Calculated properties

formula, symmetry, theory, field gradient Vzz (Ba) [×10²¹ V/m²], field gradient's asymmetry (Ba), quadrupole coupling size (Ba) [MHz], highest NQR line (Ba) [MHz], field gradient Vzz (Bi) [×10²¹ V/m²], field gradient's asymmetry (Bi)
Ba₂BiSe₄, Pbam, r2SCAN+rVV10, -7.33, 0.37, 41.8, 21.4, -22.2, 0.08